Simulation summary

formula	space group	method	remark	M_tot per f.u. [μ_B]
Mg2Pb	Pnma, orthorhombic	DFT-r2SCAN	-	0.00
YMoO3	R3c, rhombohedral	r2SCAN+U	-	0.00
Gd2W4O15	P2_1/c, monoclinic	DFT-r2SCAN	the magnetic order is undecided	0.00
TbBr3	P6_3/mmc, hexagonal	r2SCAN+rVV10	4f moments left out	0.00
NbSBr	R3m	DFT-r2SCAN	-	0.00
Na3Bi2MnS6	C2/m, monoclinic	DFT-r2SCAN	-	4.00
Li2BeS2	Pna2_1, orthorhombic	DFT-PBE	-	0.00
Sc7Pt3	P6_3mc, hexagonal	DFT-r2SCAN	-	2.86
Hf5VNb2Co4	I4/mmm, tetragonal	DFT-HSE06	another spin order may be lower	5.76
LaNbSn2	Cmcm, orthorhombic	DFT-r2SCAN	-	0.00
VC	P-6m2	DFT-PBE	another spin order may be lower	0.58
Sc4Fe2PdHg	R-3m, rhombohedral	DFT-r2SCAN	-	0.00
Nb6AlSn	Pm-3	DFT-r2SCAN	the magnetic order is undecided	1.32
SbSBr	P3m1, trigonal	r2SCAN+D4	-	0.00
K3Ru4P4	I4/mmm, tetragonal	DFT-r2SCAN	-	0.00
WTeS	R3m, rhombohedral	r2SCAN+D4	-	0.00
Ag3O4	Pm-3n, cubic	DFT-PBE	-	0.00
KCu3V4O12	R-3, rhombohedral	DFT-r2SCAN	another spin order may be lower	3.06
Mn2Pd5Pt2	P-1, triclinic	DFT-r2SCAN	-	0.00
TiMo6Se8	P-1, triclinic	r2SCAN+rVV10	-	0.00
MgNb	P2_1/m, monoclinic	DFT-r2SCAN	-	0.00
Hf5Co4Ge	P4/mmm, tetragonal	HISS	doubtful; another spin order may be lower	4.81
Ta3O2	P4/mmm, tetragonal	DFT-r2SCAN	-	0.00
hexagonal Ge2Sb2Te5	-	r2SCAN+D4	-	0.00
Ni3Ag	Fm-3m, cubic	LAK	another spin order may be lower	1.93
Sr23LuZr4O32	Cmmm	DFT-r2SCAN	-	0.00
CoSeO3F	P2_1/c, monoclinic	DFT-r2SCAN	-	0.00
rock-salt ZrO	-	r2SCAN+rVV10	-	0.00
Co3Tl4In3	Im-3m, cubic	DFT-PBE	other calculations of this phase find no net moment	3.12
PI3	P2_13, cubic	HSE06+D3	-	0.00
CaAuBi	P6_3mc, hexagonal	DFT-r2SCAN	-	0.00
Fe12SnPbBi2	P-6m2, hexagonal	DFT-PBEsol	another spin order may be lower	29.06